{"formula": "AgTe2S4", "sg": "C2/m", "xc": "r²SCAN+rVV10", "Pugh ratio (K/G)": 3.64, "longitudinal wave speed cL [km s⁻¹]": 3.30, "sound velocity vT (shear mode) [km s⁻¹]": 1.48, "Debye sound velocity vD [km s⁻¹]": 1.67, "θ_Debye [K]": 168, "κph,min [W/(m·K)]": 0.40}
{"formula": "Ca4Zn3FeSi8O24", "sg": "No. 1", "xc": "r²SCAN+U", "Pugh ratio (K/G)": 2.10, "longitudinal wave speed cL [km s⁻¹]": 7.11, "sound velocity vT (shear mode) [km s⁻¹]": 3.84, "Debye sound velocity vD [km s⁻¹]": 4.28, "θ_Debye [K]": 571, "κph,min [W/(m·K)]": 1.6}
{"formula": "LaNiIr2", "sg": "No. 166", "xc": "r2SCAN", "remark": "metallic, and in good metals electrons carry most of the heat", "Pugh ratio (K/G)": 2.84, "longitudinal wave speed cL [km s⁻¹]": 4.41, "sound velocity vT (shear mode) [km s⁻¹]": 2.16, "Debye sound velocity vD [km s⁻¹]": 2.42, "θ_Debye [K]": 279, "κph,min [W/(m·K)]": 0.73}
{"formula": "Mn2Zr3Se8", "sg": "No. 12", "xc": "r²SCAN+rVV10", "Pugh ratio (K/G)": 1.75, "longitudinal wave speed cL [km s⁻¹]": 3.79, "sound velocity vT (shear mode) [km s⁻¹]": 2.15, "Debye sound velocity vD [km s⁻¹]": 2.40, "θ_Debye [K]": 246, "κph,min [W/(m·K)]": 0.54}
{"formula": "Y5Rh4In", "sg": "No. 123", "xc": "r2SCAN", "remark": "metallic, and in good metals electrons carry most of the heat", "Pugh ratio (K/G)": 2.92, "longitudinal wave speed cL [km s⁻¹]": 4.31, "sound velocity vT (shear mode) [km s⁻¹]": 2.09, "Debye sound velocity vD [km s⁻¹]": 2.35, "θ_Debye [K]": 252, "κph,min [W/(m·K)]": 0.62}
{"formula": "C12H14Cu3N16O6", "sg": "No. 2", "xc": "r²SCAN+rVV10", "Pugh ratio (K/G)": 1.96, "longitudinal wave speed cL [km s⁻¹]": 3.66, "sound velocity vT (shear mode) [km s⁻¹]": 2.02, "Debye sound velocity vD [km s⁻¹]": 2.25, "θ_Debye [K]": 307, "κph,min [W/(m·K)]": 0.90}
{"formula": "Mg8Pt2Sn", "sg": "No. 12", "xc": "r2SCAN", "remark": "metallic, and in good metals electrons carry most of the heat", "Pugh ratio (K/G)": 2.16, "longitudinal wave speed cL [km s⁻¹]": 4.18, "sound velocity vT (shear mode) [km s⁻¹]": 2.23, "Debye sound velocity vD [km s⁻¹]": 2.49, "θ_Debye [K]": 274, "κph,min [W/(m·K)]": 0.65}
{"formula": "Hf2In2C", "sg": "No. 166", "xc": "r2SCAN", "remark": "metallic, and in good metals electrons carry most of the heat", "Pugh ratio (K/G)": 1.87, "longitudinal wave speed cL [km s⁻¹]": 4.31, "sound velocity vT (shear mode) [km s⁻¹]": 2.41, "Debye sound velocity vD [km s⁻¹]": 2.68, "θ_Debye [K]": 297, "κph,min [W/(m·K)]": 0.70}